First-principles data

Calculations on SiH2Me(OMe), 200 °C with B3LYP-D3(BJ) saddle energies with OrbMol vibrations in transition-state theory and a hole-coating simulation yield a log10 of the dose required to coat the hole (Pa·s) of 10.8 and a log10 fractional coverage, slower-reacting surface of -3.61. Calculations on bis(methylamino)dimethylgermane at 330 °C with B3LYP-D3(BJ) saddle energies with OrbMol vibrations in transition-state theory and a hole-coating simulation yield a log10 of the dose required to coat the hole (Pa·s) of 2.97.